First-principles data

* Dy3Ru4Si12 (space group Cmce), 99Ru Mössbauer spectrum: r²SCAN average isomer shift relative to Ru metal -0.28 mm/s
* C14H14CuIN2O2 (space group Pc): r2SCAN+rVV10 electron density-of-states effective mass 4.9 m₀, effective density of states at the conduction band edge at 300 K 2.7e+20 cm⁻³, energy of the next conduction band above the lowest one 0.00 eV, hole effective mass 3.5 m₀, valence-band density-of-states effective mass 4.8 m₀, effective density of states at the valence band edge at 300 K 2.6e+20 cm⁻³
* A-type lanthanum sesquioxide, (Ge_{La}–N_{O}) defect complex: HSE (remark: Ge_La–N_O(+5) may not be converged) metastable (5+/4+) CTL above the VBM 1.55 eV, metastable (5+/4+) CTL below the CBM 3.75 eV
* ScVO3 (01-12) (space group R-3): r²SCAN surface ionization potential (IP) 3.3 eV
* Zn4InO5(NO3) (space group P21): r2SCAN+rVV10 net magnetization 0.0 Bohr magnetons per atom
* AgHg2InS4 (space group I-42m): r2SCAN+rVV10 main component Vzz of the EFG tensor at Ag 2.90 ×10²¹ V/m², asymmetry parameter η of the Ag EFG tensor 0.00, main component Vzz of the EFG tensor at In -0.125 ×10²¹ V/m², asymmetry parameter η of the In EFG tensor 0.00, absolute value of eQV_zz/h at the indium nucleus 2.33 MHz, highest pure quadrupole resonance frequency of indium 0.389 MHz
* HfRhIr2 (space group P4/mmm): r²SCAN avg. Bader vol. (Hf) 11.1 Å3, avg. Bader vol. (Rh) 15.1 Å3, avg. Bader vol. (Ir) 17.4 Å3
* NaHF2 (space group Pnnm): r²SCAN (remark: without LO-TO splitting) highest Γ-point phonon frequency 1512 cm-1 [experimental value: NaHF2 (R-3m): highest zone-centre phonon = 1500 cm⁻¹ (A2u, HF2 asymmetric stretch, broad band, vibrational and neutron spectroscopy)]
* Ge2In2STe4 (space group P-3m1): SCAN+rVV10 (remark: doubtful: the cell isn't fully relaxed) formation energy from the elements -0.2 eV atom⁻¹
* CaTi(BO3)2 (space group R-3): HSE06 (on a learned potential's structures, which DFT didn't relax again where its forces were small, with any size correction from that potential's own relaxations, and in HSE06's lattice) HSE06 diffusion barrier for interstitial copper along the most favourable path 0.122 eV
* Cs2SnSe3 (space group C2/m), holes in the valence band: r2SCAN with spin–orbit coupling Seebeck coefficient at 900 K and a carrier concentration of 1e+18 cm⁻³ 785 μV/K, Seebeck coefficient at 900 K and a carrier concentration of 1e+19 cm⁻³ 586 μV/K, Seebeck coefficient at 900 K and a carrier concentration of 1e+20 cm⁻³ 388 μV/K, Seebeck coefficient at 900 K and a carrier concentration of 1e+21 cm⁻³ 190 μV/K
* Ni5RhCu2 (space group Immm): r²SCAN C44 128 GPa, C55 126 GPa, C66 49.3 GPa
* trigonal ZrS2(0001) with a trigonal CaO2H2(0001) overlayer: r2SCAN+rVV10 interface separation energy 0.271 J m-2, minimum interfacial distance 2.82 Å, interfacial dipole shift -0.460 eV
* Y2NiSnSe6 (space group C2): r2SCAN+rVV10 net magnetization 0.0 Bohr magnetons per atom
* Na6ScTa3Si6O24 (space group P1): r²SCAN volumetric mass density 4.14 g/cm3, energy relative to the most stable decomposition products 31 meV/atom, E_coh 6.18 eV atom⁻¹
* Ti5VC6 (space group C2/m): r²SCAN centroid of the Ti-projected phonon DOS 308 cm-1, centroid of the V-projected phonon DOS 244 cm-1, centroid of the C-projected phonon DOS 595 cm-1
* amorphous Sn0.37Zn0.34Si0.29O1.66: r2SCAN+rVV10 (remark: a learned potential made the glass) gravimetric density 4.914 g/cm3, tensile modulus 92.494 GPa, average cation coordination number 4.722, bond length averaged over all bonds 1.926 Å, ΔEf -2.072 eV atom⁻¹
* Ca2Al3 (space group Immm): MACE-MPA-0 (machine-learned potential) Voigt–Reuss–Hill shear modulus 30.16 GPa, Young's modulus (Voigt–Reuss–Hill average) 74.26 GPa, VRH Poisson's ratio 0.231, vL (polycrystal) 6.286 km/s, polycrystalline shear wave velocity 3.717 km/s, Debye temperature (elastic) 422.0 K
* La2YPt2 (space group P4/mbm): r²SCAN 5d orbital population per La atom (occupied states) 2.2, La 5d-band center vs. EF (occupied states) -2.46 eV, 4f orbital population per La atom (occupied states) 0.2, La 4f-band center vs. EF (occupied states) -2.26 eV, 4d orbital population per Y atom (occupied states) 1.9, Y 4d-band center vs. EF (occupied states) -1.83 eV
* Ba18Y11IrMo6O54 (space group P-1): HSE calculated fundamental gap including spin–orbit effects 0.61 eV
* CsBiZn2Cl8 (space group R-3): r2SCAN+rVV10 valence-band hole effective mass within the ab plane 7.9 m₀
* WMnFeAl (space group F-43m), (001) plane strained biaxially by -1%: r²SCAN min. optical phonon freq. at Γ (imag. as negative) 194.9 cm-1
* ZrTiSi (space group P4/nmm): r²SCAN main component Vzz of the EFG tensor at Zr -4.59 ×10²¹ V/m², asymmetry parameter η of the Zr EFG tensor 0.21, absolute value of eQV_zz/h at the zirconium nucleus 19.5 MHz, highest pure quadrupole resonance frequency of zirconium 5.80 MHz, main component Vzz of the EFG tensor at Ti -1.87 ×10²¹ V/m², asymmetry parameter η of the Ti EFG tensor 0.19
* Mn3Ni2RhAs3 (space group Amm2): r²SCAN main component Vzz of the EFG tensor at Ni -1.68 ×10²¹ V/m², asymmetry parameter η of the Ni EFG tensor 0.31, absolute value of eQV_zz/h at the nickel nucleus 6.59 MHz, highest pure quadrupole resonance frequency of nickel 3.35 MHz, main component Vzz of the EFG tensor at Rh 0.83 ×10²¹ V/m², asymmetry parameter η of the Rh EFG tensor 0.60
* ScTaCo4 (space group F-43m): r²SCAN Fermi-level density of states g(EF) in the presence of SOC 0.61 per eV per atom, cohesive energy with SOC 5.15 eV atom⁻¹
* Rb2AuCuSe2 (space group C2/m): SG4 formation energy from the elements -0.6 eV atom⁻¹
* MgAl2Te4 (space group I-4): HSEsol total (electronic + ionic) dielectric constant 8
* Ca2MgMoO6 (space group P21/c): r²SCAN electron m* (∥ b) 1.5 m₀, electron effective mass at 5° from the a axis 1.9 m₀, effective electron mass at 5° to the ab-plane normal 2.5 m₀
* ScNi4P3 (space group P4/mmm): r²SCAN real part of the relative permittivity at 633 nm 2.4, imaginary part of the dielectric function at 633 nm 13
* SrFe2(SeO3)4 (space group P2/m): r2SCAN+U Pugh ratio (K/G) 1.69, longitudinal sound velocity 4.74 km/s, transverse speed of sound 2.73 km/s, average speed of sound 3.03 km/s, ΘD 369 K, amorphous limit of the lattice thermal conductivity 0.95 W/(m K)
* Ti3SnO8 (space group P2): r²SCAN largest electro-optic tensor element rij 8.89 pm/V, (n³r)_max 121 pm/V, largest n³r divided by the dielectric constant along the field 3.47 pm/V
* K2NaVOF5 (space group I4mm): r2SCAN+U absolute value of eQV_zz/h at the sodium nucleus 0.390 MHz, highest pure quadrupole resonance frequency of sodium 0.195 MHz, main component Vzz of the EFG tensor at V 0.88 ×10²¹ V/m², asymmetry parameter η of the V EFG tensor 0.00, absolute value of eQV_zz/h at the vanadium nucleus 1.11 MHz, highest pure quadrupole resonance frequency of vanadium 0.237 MHz